Simulation summary

When orthorhombic Sr3PdP4 (Immm) is calculated with r2SCAN meta-GGA, the Vzz(P) is 9.29 ×10²¹ V/m² and the P quadrupolar asymmetry parameter ηQ is 0.77.
We ran r2SCAN+rVV10 with HSE06 band edges on the point defect v_{Pb} in rhombohedral PbSnTe2 (R3m) (growth conditions giving the lowest defect formation energy) and found that its defect formation energy of the 0 charge state for EF at the valence band edge is 0.08 eV, its defect formation energy of the -1 charge state for EF at the valence band edge is 0.09 eV and its defect formation energy of the -2 charge state for EF at the valence band edge is 0.11 eV.
When orthorhombic Ba3N (Cmme) is calculated with HSE06 hybrid DFT, the density of states within about 0.2 eV of the Fermi energy is 0.836 states/eV per atom.
We ran r2SCAN meta-GGA on orthorhombic YNaSSe (Cmmm) and found that its lattice parameter a is 9.198 angstrom, its lattice parameter b is 10.43 angstrom, its length of lattice vector c is 3.998 angstrom, its mass per unit volume is 3.862 g/cm^3, its ⟨dNN⟩ is 2.737 angstrom and its mean bond length at the Se site for 7-fold coordination is 3.038 angstrom.
We ran r2SCAN meta-GGA on orthorhombic ordered Mg0.5Zn0.5O (Pna21) (remark: signs depend on the cell's orientation) and found that its electronic term of the EO tensor element r33 is -1.92 pm/V, its electronic term of the EO tensor element r23 is 0.61 pm/V, its electronic term of the EO tensor element r13 is 0.60 pm/V, its electronic term of the EO tensor element r42 is 0.59 pm/V and its electronic term of the EO tensor element r51 is 0.59 pm/V.
We ran r2SCAN meta-GGA on cubic CsPdF3 (Pm-3m) and found that its energy above the convex hull is 0.0 meV atom⁻¹, its cohesive energy is 3.63 eV atom⁻¹ and its mass per unit volume is 5.90 g/cm^3.
We ran r2SCAN+rVV10 on rhombohedral HgGaSbTe (R3m) and found that its nearest-neighbour bond length d(Ga–Te) is 2.64 angstrom, its nearest-neighbour bond length d(Ga–Sb) is 2.68 angstrom and its nearest-neighbour bond length d(Hg–Sb) is 2.73 angstrom.
When tetragonal Sm2Pd2Cd (P4/mbm) is calculated with r2SCAN meta-GGA, the interband imaginary permittivity ε″ at 3 eV is 14 and the interband imaginary permittivity ε″ at 5 eV is 5.9.